DFT results

trigonal RhMn₂Te₆ in #162; r2SCAN+rVV10; elastic shear modulus: 17.3 GPa; tensile modulus: 45.3 GPa; lateral contraction ratio ν: 0.31; density ρ: 7.03 g/cm³; B: 37.4 GPa; universal anisotropy: 1.8
orthorhombic NbTl₂KO₄ in #31; r2SCAN+rVV10; conduction-band effective mass: 0.78 m0
monoclinic NH₄ScAs₂O₇ in #14, sulfur at the nitrogen position (SN), atomic chemical potentials pinned by the products of host decomposition; r2SCAN with HSE06 band edges (remark: The perfect crystal gains by a distortion that a defect or a carrier set off in another calculation, so it is probably unstable at 0 K, and these numbers are for the undistorted form); formation energy at the VBM for charge state 0: 3.86 eV; formation energy at the VBM for charge state -1: 6.82 eV
tetragonal PtCo₂Fe₉ in #123; DFT-r2SCAN; lowest optical phonon frequency at Γ (imaginary shown as negative): 118.4 cm-1
YAg2ScO4 in P-3m1; DFT-r2SCAN; elastic constant C11: 187 GPa; elastic constant C12: 67.4 GPa; elastic constant C13: 82.5 GPa; elastic constant C33: 305 GPa; elastic constant C44: 9.8 GPa; elastic constant C14: -0.8 GPa
trigonal Al₃MnTiZrHf in #156; DFT (LDA); net magnetization: 0.22 μ_B/atom
orthorhombic Ga₃RhSr₄ in #25; DFT-r2SCAN; elastic constant C44: 21.8 GPa; elastic constant C55: 17.1 GPa; elastic constant C66: 24.5 GPa
CaRhZnGa2 in I-4m2; DFT-r2SCAN; 3d-projected local density of states at the Fermi level per eV per calcium atom: 0.40; 4d-projected local density of states at the Fermi level per eV per rhodium atom: 0.73; 3d-projected local density of states at the Fermi level per eV per zinc atom: 0.019; 4s-projected local density of states at the Fermi level per eV per gallium atom: 0.051; 4p-projected local density of states at the Fermi level per eV per gallium atom: 0.50
Ba5(BO3)3F in Pnma; DFT-r2SCAN; E_above_hull: 0.0 meV per atom; cohesive energy: 6.21 eV atom⁻¹; density ρ: 5.02 g/cm³
orthorhombic Si₂CN₄ in #41, indium at the carbon position (InC); r2SCAN with HSE06 band edges (remark: further charges may be stable); acceptor level (1−/0) above Ev: 2.33 eV; acceptor level (1−/0) below Ec: 3.44 eV
tetragonal TiSb₂(110) on top of rhombohedral InF₃(112̄0); r2SCAN+rVV10 (remark: this method failed a lab check: work of separation); work of interfacial separation: 2.00 J m-2
Cl in Cmce; DFT-HSE06; calculated bandgap energy: 3.69 eV
orthorhombic Pd₂Mg₃Y in #71; DFT-r2SCAN; absorptive part of the interband relative permittivity at 0.5 eV: 135; absorptive part of the interband relative permittivity at 0.75 eV: 74; absorptive part of the interband relative permittivity at 1 eV: 34; absorptive part of the interband relative permittivity at 1.25 eV: 24; absorptive part of the interband relative permittivity at 1.5 eV: 15; absorptive part of the interband relative permittivity at 2 eV: 13
trigonal Zn₂Rh₃Hf in #164; PBEsol with spin–orbit coupling; Drude plasma frequency: 3.9 eV; ⟨v_F²⟩^(1/2): 0.52 ×10⁶ m/s; density of states at the Fermi level for both spins: 0.30 per eV per atom; electron–phonon coupling constant λ: 0.13; electron–phonon transport coupling constant λtr: 0.15; λtr-weighted median phonon energy: 16 meV
trigonal CoN₂F₂ in #164; r2SCAN+rVV10; mean phonon frequency ⟨ω⟩ for Co atoms: 206 cm-1; mean phonon frequency ⟨ω⟩ for N atoms: 495 cm-1; mean phonon frequency ⟨ω⟩ for F atoms: 303 cm-1
tetragonal RbAgO(110) on a hexagonal LaSeF(0001) substrate; r2SCAN+rVV10 with HSE06 band edges; VBO (film relative to the substrate): -0.39 eV; CBO (film relative to the substrate): 0.04 eV